Simulation summary

When Bi2Pt3S2 (space group C2/m) is calculated with r²SCAN, the formation energy is -0.36 eV per atom.